First-principles data

CoNiAgAl₃ (P4mm)
functional: PBEsol
unit cell volume: 77.84 Å³
number of formula units Z: 1
volume per atom: 12.97 Å³

Y₄TiSb₅ (P3̄m1)
functional: r2SCAN+rVV10
unit-cell volume: 1958 Å³
number of atoms in the cell: 70

Ir₂RhCu (I4̄m2)
functional: SevenNet-0 (machine-learned potential)
volume of the conventional unit cell (8 atoms): 110.3 Å³
volume per atom: 13.79 Å³

TiNi₅ (C2/m)
functional: PBEsol
unit cell volume (Z = 2): 131.7 Å³
volume per atom: 10.98 Å³

W₂GeSi₃ (Cm)
functional: PBEsol
volume of the conventional unit cell (12 atoms): 165.1 Å³

Rb2MoBr5I (I4mm)
functional: PBEsol
volume of the conventional unit cell: 589.6 Å³
number of formula units Z: 2

B₅N₄Sb (I4̄)
functional: GFN1-xTB (tight binding)
volume of the unit cell (Z = 2): 157.5 Å³

BaCuInSi₂ (I4̄m2)
functional: HISS
conventional cell volume (10 atoms): 215.4 Å³

1T-niobium disulfide (P3̄m1)
functional: r2SCAN+D3(BJ)
cell volume V: 57.61 Å³
number of atoms in the cell: 3
volume per atom: 19.20 Å³

AuZrP₂ (P4/nmm)
functional: AM05
volume of the unit cell: 131.4 Å³
number of formula units Z: 2

CuCd₂GaS₄ (I4̄)
functional: PET-MAD-S 1.6 (machine-learned potential)
unit cell volume (Z = 2): 347.6 Å³
volume per atom: 21.72 Å³

gallium germanium telluride (C2/m)
functional: LDA
unit-cell volume (12 atoms): 318.8 Å³